Simulation summary

Task: estimate the HSE06 result for Rh2PtTi4 in R-3m.
Answer: cell volume (hexagonal axes, Z = 3) 333.8 Å³

Q: What does optB86b-vdW give for LiLaSi in P4/nmm?
A: The unit cell volume is 133.6 Å³ and the number of atoms in the cell is 6.

Task: estimate the PBEsol result for LaCdPO in R-3m.
Answer: cell volume (hexagonal axes) 473.6 Å³ and number of atoms in the cell 24

Task: estimate the HSE06 result for Mg2MnWO6 in R3.
Answer: conventional cell volume (hexagonal axes) 326.1 Å³ and number of atoms in the cell 30

Q: What does HSE06 give for B1 YN?
A: The unit-cell volume (8 atoms) is 116.5 Å³.

Task: estimate the r2SCAN result for Mn2FeAl in Pmm2.
Answer: volume of the unit cell (4 atoms) 53.08 Å³

Q: What does r2SCAN+U give for LiTlFe4O8 in F-43m?
A: The unit cell volume (Z = 4) is 641.8 Å³.

Task: estimate the LDA result for simple cubic Se in Pm-3m.
Answer: conventional cell volume 21.30 Å³ and number of atoms in the cell 1

Task: estimate the r2SCAN result for PdAsSe in P213.
Answer: cell volume V (Z = 4) 231.7 Å³

Q: What does r2SCAN give for KPa3P4 in R-3m?
A: The unit cell volume (hexagonal axes) is 593.3 Å³ and the number of formula units Z is 3.

Task: estimate the r2SCAN result for TaNb6Ag in Pm-3.
Answer: volume of the unit cell (Z = 1) 145.0 Å³

Task: estimate the HSE06 result for ScTi2N3 in P-3m1.
Answer: unit cell volume (Z = 1) 59.25 Å³ and volume per atom 9.875 Å³

Q: What does PBEsol give for HgInGaTe4 in I-4?
A: The volume of the unit cell is 455.4 Å³ and the number of formula units Z is 2.

Task: estimate the r2SCAN result for CsTi3O6 in C2/m.
Answer: unit cell volume 590.8 Å³ and number of formula units Z 4

Task: estimate the r2SCAN result for Sc3Au2Ga4 in C2/m.
Answer: unit cell volume (18 atoms) 327.1 Å³ and volume per atom 18.17 Å³

Task: estimate the vdW-DF3-opt2 result for Ta5W3 in Im-3m.
Answer: conventional cell volume (Z = 2) 272.1 Å³

Task: estimate the r2SCAN result for Mg3Ge2CN6 in C2/m.
Answer: volume of the unit cell (24 atoms) 294.0 Å³ and volume per atom 12.25 Å³

Task: estimate the r2SCAN result for Sm3Au3Bi4 in I-43d.
Answer: cell volume 1060 Å³ and number of atoms in the cell 40

Task: estimate the r2SCAN+D3(BJ)-ATM result for K2Li2HfTe4 in C222.
Answer: volume of the unit cell 604.2 Å³ and number of atoms in the cell 18

Task: estimate the PET-MAD-S 1.6 (machine-learned potential) result for ZrMoN2 in P-6m2.
Answer: cell volume V (4 atoms) 43.36 Å³

Task: estimate the r2SCAN+rVV10 result for GaCl2F in Pnna.
Answer: unit cell volume (16 atoms) 384.5 Å³

Task: estimate the r2SCAN result for orthorhombic BiNbO4.
Answer: cell volume 335.7 Å³ and number of atoms in the cell 24

Q: What does r2SCAN give for Ti6C2O in P-31m?
A: The unit-cell volume is 114.0 Å³, the number of atoms in the cell is 9 and the volume per atom is 12.67 Å³.

Task: estimate the rev-vdW-DF2 result for SiGe in P3m1.
Answer: cell volume V 176.2 Å³ and number of formula units Z 4

Task: estimate the r2SCAN+rVV10 result for HgPt(CN)2 in Pmn21.
Answer: cell volume (12 atoms) 193.6 Å³

Task: estimate the PBEsol result for NaP3 in R-3m.
Answer: conventional cell volume (hexagonal axes, 12 atoms) 365.0 Å³

Task: estimate the r2SCAN result for Ni3Ga in Pm-3m.
Answer: conventional cell volume 44.33 Å³ and number of formula units Z 1

Task: estimate the r2SCAN+D3(BJ) result for HfTi2Te6 in P-31m.
Answer: cell volume V (Z = 1) 254.6 Å³

Task: estimate the r2SCAN result for ZnBe2S3 in Imm2.
Answer: unit cell volume 191.9 Å³ and number of formula units Z 2

Task: estimate the HSEsol result for LaMnCoGe2 in I-4m2 (remark: doubtful).
Answer: volume of the unit cell (10 atoms) 186.1 Å³

Q: What does r2SCAN give for rock-salt ScN in Fm-3m?
A: The unit-cell volume is 91.61 Å³ and the number of formula units Z is 4.

Q: What does PBEsol give for AgErTe2 in R-3m?
A: The unit-cell volume (hexagonal axes) is 329.3 Å³, the number of atoms in the cell is 12 and the volume per atom is 27.44 Å³.